First-principles data

Task: estimate the HSE06 result for the trigonal As2 Ca1 Mg2(10-11) surface (space group P-3m1, trigonal) (Mg termination above As, from the bulk band edges).
Answer: surface EA 2.14 eV

Task: estimate the r2SCAN result for monoclinic Al8 Co1 Ni4 Ti1 (space group P2/m, monoclinic).
Answer: density of electronic states g(E) within roughly 0.4 eV on either side of the Fermi level 0.376 states/eV per atom, spin polarization near the Fermi level 15.33 % and maximum local spin moment 1.115 Bohr magnetons

Task: estimate the r2SCAN result for the (111) surface of VRuP (space group F-43m).
Answer: γ_surf 2.09 J/m2

Q: What does r2SCAN+U and HSE06 give for rhombohedral B2 Ni1 O6 Sn1 (space group R-3, rhombohedral)?
A: The maximum polar-mode LO frequency ωLO is 1406 1/cm.

Q: What does r2SCAN give for tetragonal Bi2 P2 Pt7 Zn1 (space group I4/mmm, tetragonal)?
A: The bismuth electric field gradient (Vzz) is -15.4 ×10²¹ V/m², the EFG asymmetry (Bi) is 0.00, the magnitude of the Bi quadrupole coupling constant is 157 MHz, the maximum bismuth nuclear quadrupole resonance (NQR) frequency is 26.2 MHz, the phosphorus electric field gradient (Vzz) is -2.32 ×10²¹ V/m² and the EFG asymmetry (P) is 0.00.

Task: estimate the LDA result for tetragonal In3 Mn2 Ni1 (space group P4/mmm, tetragonal) ((110) plane strained biaxially by +3%).
Answer: magnetization M 0.94 μB/atom

Q: What does r2SCAN with HSE06's shift give for glassy Se₀.₇₂As₀.₂₈ (remark: a learned potential made the glass)?
A: The n at 1550 nm is 2.763.

Task: estimate the r2SCAN result for tetragonal Ag2 S4 Tl1 V1 (space group I-42m, tetragonal).
Answer: thallium electric field gradient (Vzz) 8.30 ×10²¹ V/m², EFG asymmetry (Tl) 0.00, silver electric field gradient (Vzz) 8.22 ×10²¹ V/m², EFG asymmetry (Ag) 0.00, vanadium electric field gradient (Vzz) -0.38 ×10²¹ V/m² and EFG asymmetry (V) 0.00

Q: What does r2SCAN shifted to the HSE06 gap give for tetragonal Ce1 F8 Na2 Sr1 (space group I-4m2, tetragonal)?
A: The long-wavelength refractive index is 1.53, the high-frequency dielectric constant ε∞ is 2.34, the n(589 nm) is 1.55, the double refraction at long wavelengths is 0.006, the birefringence at 589 nm is 0.007 and the V-number is 35.

Q: What does r2SCAN give for tetragonal Cr1 Mn5 V4 (space group P4/mmm, tetragonal)?
A: The computed bandgap energy is 0.00 eV.

Task: estimate the r2SCAN result for orthorhombic Au2 In2 Sn1 (space group Cmcm, orthorhombic).
Answer: lightness (L*) 88, a* value 0.00, CIELAB b* -1 and C* value in CIELAB color space 1

Q: What does r2SCAN with HSE06 band edges give for N on O's site in SrCa5O6 (space group C2/m) (site 4i at 0.26 0 0.74, in the growth that favours it most) (remark: further charges may be stable)?
A: The formation energy at the VBM for charge state 0 is 1.13 eV and the formation energy at the VBM for charge state -1 is 3.69 eV.

Q: What does r2SCAN+rVV10 give for monoclinic Np1 S4 Tl5 (space group C2/m, monoclinic)?
A: The S 3p orbital occupancy per atom is 4.6 and the occupied S 3p band centre relative to EF is -3.19 eV.

Task: estimate the r2SCAN+rVV10 result for monoclinic As4 Sr3 Zn2 (space group C2/m, monoclinic).
Answer: shear modulus 34.0 GPa, modulus of elasticity 84.1 GPa, Poisson ratio 0.24, mass density 5.21 g/cm³, bulk modulus of elasticity 53.3 GPa and elastic anisotropy (universal index) 0.26

Task: estimate the r2SCAN result for cubic Al1 N4 Ta3 (space group Pm-3m, cubic).
Answer: Im ε_inter at ħω = 3 eV 2.1 and Im ε_inter at ħω = 5 eV 3.6

Q: What does r2SCAN give for substitutional yttrium on the lanthanum site in rhombohedral LaGaO₃ (substitution level 1/6)?
A: The substitutional energy is 0.28 eV.

Task: estimate the r2SCAN result for tetragonal Ag1 Al2 (space group P4/nmm, tetragonal).
Answer: Im ε_inter at ħω = 0.5 eV 87, Im ε_inter at ħω = 0.75 eV 54, Im ε_inter at ħω = 1 eV 56, Im ε_inter at ħω = 1.25 eV 50, Im ε_inter at ħω = 1.5 eV 43 and Im ε_inter at ħω = 2 eV 49

Task: estimate the PBEsol result for monoclinic Ge5 Nb2 Si1 W1 (space group C2, monoclinic).
Answer: formation energy per atom -0.33 eV per atom

Task: estimate the r2SCAN with its own U and V result for orthorhombic YFeO3 (space group Pnma) (on the r2SCAN+U structure).
Answer: μ_spin(Fe) 4.00 Bohr magnetons

Q: What does r2SCAN give for monoclinic Gd3 N1 O1 Se2 (space group C2/m, monoclinic)?
A: The cV(298 K) is 0.236 J g⁻¹ K⁻¹.

Q: What does PBEsol give for orthorhombic Si1 W1 Zr1 (space group Fmmm, orthorhombic)?
A: The resistivity ρ at 300 K is 51.7 μΩ·cm.

Task: estimate the RPA+ on r2SCAN's orbitals result for Si migration by the interstitial mechanism in HfO2 (monoclinic, charge +4) (remark: this method missed its lab check).
Answer: migration energy barrier Em within the (1 0 0) plane 2.56 eV

Q: What does r2SCAN+rVV10 give for Cs5Rb2OCl (space group Cmc21)?
A: The oxygen electric field gradient (Vzz) is 2.10 ×10²¹ V/m², the EFG asymmetry (O) is 0.74, the magnitude of the O quadrupole coupling constant is 1.30 MHz, the maximum oxygen nuclear quadrupole resonance (NQR) frequency is 0.359 MHz, the chlorine electric field gradient (Vzz) is -0.43 ×10²¹ V/m² and the EFG asymmetry (Cl) is 0.33.

Task: estimate the PET-OMat-S (machine-learned potential) result for tetragonal Al3 Ru4 Ti1 (space group P4/mmm, tetragonal) (remark: without LO-TO splitting).
Answer: top zone-centre optical mode 334 1/cm